Simulation summary

According to r2SCAN+rVV10, Ag4Sn3Te8 [R-3m] has an energy above hull of 72 meV/atom, a cohesive energy of 2.98 eV/atom, a states at Fermi level of 0.35 per eV per atom, an unenhanced Sommerfeld coefficient of 12.3 mJ/(mol K²), a density of 6.72 g/cm³ and a formation energy with spin-orbit coupling of -0.101 eV/atom.

At the r2SCAN+rVV10 level, K3AsS3 (potassium thioarsenite) [P213] shows a vibrational entropy (50 K) of 38.5 J/(mol K), a vibrational entropy (100 K) of 101.5 J/(mol K), a vibrational entropy (200 K) of 196.7 J/(mol K), a vibrational entropy (298 K) of 260.4 J/(mol K), a vibrational entropy (600 K) of 378.7 J/(mol K) and a vibrational entropy (1000 K) of 466.9 J/(mol K).

At the r2SCAN level, Mg4SSe2Te [P-4m2] shows a lowest optical phonon at the zone centre (negative if imaginary) of 54.39 cm⁻¹, a mean linear thermal expansion coefficient at 300 K of 5.929 10⁻⁶/K, a mean Grüneisen parameter at 300 K of 0.618, a heat capacity at constant pressure at 300 K of 183.20 J/(mol K) and an entropy at 298.15 K of 253.52 J/(mol K).

At the PBEsol+DMFT level, YRhPO [P4/nmm] shows an electronic heat capacity coefficient γ of 6.812 mJ/(mol K²).

At the r2SCAN level, Ag7Zn2Sn2 intermetallic [Cm] shows an energy above hull of 83 meV/atom, a cohesive energy of 2.62 eV/atom, a states at Fermi level of 0.23 per eV per atom, an unenhanced Sommerfeld coefficient of 5.9 mJ/(mol K²), a density of 9.25 g/cm³ and a formation energy with spin-orbit coupling of 0.063 eV/atom.

At the r2SCAN level, CaGa2Al2 intermetallic [P4/nmm] shows an energy above hull of 41 meV/atom, a cohesive energy of 3.35 eV/atom, a states at Fermi level of 0.21 per eV per atom, an unenhanced Sommerfeld coefficient of 2.45 mJ/(mol K²) and a density of 3.86 g/cm³.

According to PBEsol+DMFT, Sr2RuRhSi2 (strontium ruthenium rhodium silicide) [P-4m2] has an electronic heat capacity coefficient γ of 7.542 mJ/(mol K²).

According to r2SCAN, Ba2IrO5 (barium iridium oxide) [Pnma] has an isochoric heat capacity (50 K) of 44.8 J/(mol K), an isochoric heat capacity (100 K) of 87.2 J/(mol K), an isochoric heat capacity (200 K) of 137.6 J/(mol K), an isochoric heat capacity (298 K) of 163.2 J/(mol K), an isochoric heat capacity (600 K) of 188.0 J/(mol K) and an isochoric heat capacity (1000 K) of 195.2 J/(mol K).

At the r2SCAN+U level, CdZnCo2F8 (cadmium zinc cobalt fluoride) [Cmmm] shows a vibrational entropy (50 K) of 26 J/(mol K), a vibrational entropy (100 K) of 89 J/(mol K), a vibrational entropy (200 K) of 215 J/(mol K), a vibrational entropy (298 K) of 312 J/(mol K), a vibrational entropy (600 K) of 505 J/(mol K) and a vibrational entropy (1000 K) of 654 J/(mol K).

According to PBEsol, ZrSSe [Pnma] has a lowest optical phonon at the zone centre (negative if imaginary) of 72.25 cm⁻¹, a mean linear thermal expansion coefficient at 300 K of 9.663 10⁻⁶/K, a mean Grüneisen parameter at 300 K of 1.233, a heat capacity at constant pressure at 300 K of 70.17 J/(mol K) and an entropy at 298.15 K of 94.23 J/(mol K).

At the r2SCAN level, Ti5CuSb2 (titanium copper antimonide) [I4/mcm] shows a vibrational entropy (50 K) of 19.2 J/(mol K), a vibrational entropy (100 K) of 76.0 J/(mol K), a vibrational entropy (200 K) of 178.4 J/(mol K), a vibrational entropy (298 K) of 250.4 J/(mol K), a vibrational entropy (600 K) of 384.8 J/(mol K) and a vibrational entropy (1000 K) of 485.6 J/(mol K).

According to r2SCAN, Sc3ZnAl3Si2 (scandium zinc aluminum silicide) [P-62m] has an energy above hull of 23 meV/atom, a cohesive energy of 4.34 eV/atom, a states at Fermi level of 0.52 per eV per atom, an unenhanced Sommerfeld coefficient of 10.98 mJ/(mol K²) and a density of 3.64 g/cm³.

According to r2SCAN, Sr2CuZnO2Se2 [P3m1] has a vibrational entropy (50 K) of 32.0 J/(mol K), a vibrational entropy (100 K) of 94.4 J/(mol K), a vibrational entropy (200 K) of 193.6 J/(mol K), a vibrational entropy (298 K) of 263.2 J/(mol K), a vibrational entropy (600 K) of 395.2 J/(mol K) and a vibrational entropy (1000 K) of 496.0 J/(mol K).

According to r2SCAN, Sc3InN2 [P63/mmc] has an isochoric heat capacity (50 K) of 18.6 J/(mol K), an isochoric heat capacity (100 K) of 52.2 J/(mol K), an isochoric heat capacity (200 K) of 100.8 J/(mol K), an isochoric heat capacity (298 K) of 123.0 J/(mol K), an isochoric heat capacity (600 K) of 142.2 J/(mol K) and an isochoric heat capacity (1000 K) of 147.0 J/(mol K).

At the r2SCAN level, Ca2La2RhPt2 intermetallic [C2/m] shows an energy above hull of 90 meV/atom, a cohesive energy of 4.98 eV/atom, a states at Fermi level of 0.60 per eV per atom, an unenhanced Sommerfeld coefficient of 9.94 mJ/(mol K²), a density of 7.25 g/cm³ and a formation energy with spin-orbit coupling of -0.826 eV/atom.

According to r2SCAN+rVV10, amorphous Ge34Te66 (remark: a learned potential made the glass) has a vibrational entropy at 300 K of 5.69 k_B per atom and a zero-point energy of 20.0 meV/atom.

At the r2SCAN level, Y2CoSb (yttrium cobalt antimonide) [P21/m] shows an energy above hull of 126 meV/atom, a cohesive energy of 4.53 eV/atom, a states at Fermi level of 0.58 per eV per atom, an unenhanced Sommerfeld coefficient of 5.48 mJ/(mol K²), a density of 6.11 g/cm³ and a formation energy with spin-orbit coupling of -0.650 eV/atom.

At the PBEsol+DMFT level, Co2IrNi intermetallic [P4/mmm] shows an electronic heat capacity coefficient γ of 45.00 mJ/(mol K²).

At the PBEsol+DMFT level, the (110) surface plane of Co2CuAl2 intermetallic [I4/mmm] (6.0 Å film) shows an electronic heat capacity coefficient γ of 42.875 mJ/(mol K²).

At the r2SCAN level, CaPdBi [Pnma] shows an energy above hull of 0.0 meV/atom, a cohesive energy of 3.64 eV/atom, a states at Fermi level of 0.49 per eV per atom, an unenhanced Sommerfeld coefficient of 3.45 mJ/(mol K²), a density of 8.14 g/cm³ and a formation energy with spin-orbit coupling of -0.791 eV/atom.

According to r2SCAN+rVV10, BaGa2As2 (barium gallium arsenide) [P21/c] has an isochoric heat capacity (50 K) of 47.5 J/(mol K), an isochoric heat capacity (100 K) of 88.0 J/(mol K), an isochoric heat capacity (200 K) of 113.0 J/(mol K), an isochoric heat capacity (298 K) of 119.0 J/(mol K), an isochoric heat capacity (600 K) of 123.5 J/(mol K) and an isochoric heat capacity (1000 K) of 124.0 J/(mol K).

According to r2SCAN, CaRh2B2 (calcium rhodium boride) [I4/mmm] has an energy above hull of 65 meV/atom, a cohesive energy of 5.70 eV/atom, a states at Fermi level of 0.09 per eV per atom, an unenhanced Sommerfeld coefficient of 1.05 mJ/(mol K²) and a density of 6.07 g/cm³.

According to r2SCAN, MgIrGe2 [Cmcm] has an energy above hull of 11 meV/atom, a cohesive energy of 4.54 eV/atom, a states at Fermi level of 0.25 per eV per atom, an unenhanced Sommerfeld coefficient of 2.36 mJ/(mol K²), a density of 9.02 g/cm³ and a formation energy with spin-orbit coupling of -0.379 eV/atom.

According to PBEsol+DMFT, Zr2Cr3Ir intermetallic [R-3m] has an electronic heat capacity coefficient γ of 19.890 mJ/(mol K²).